{"formula": "zinc-blende CdS", "sg": "F-43m", "xc": "PBE", "remark": "doubtful", "static dielectric constant κ": 10.3, "measured": "CdS (P63mc): static permittivity = 9.12"}
{"formula": "Ga1 Te2 Ti4 V1", "sg": "I4/mcm", "xc": "r²SCAN", "shear modulus μ [GPa]": 64, "elastic modulus (E) [GPa]": 163}
{"formula": "Ta2NbNi9", "sg": "I4/mmm", "xc": "r²SCAN", "ρ_calc [g/cc]": 11.32, "decomposition energy ΔEd (compound minus competing phases) [meV per atom]": 3, "cohesive energy [eV atom⁻¹]": 5.67, "total DOS at the Fermi energy [per eV per atom]": 0.37}
{"formula": "K1 Na1 O4 S1", "sg": "P3m1", "xc": "HSE06", "calculated direct band gap [eV]": 7.13}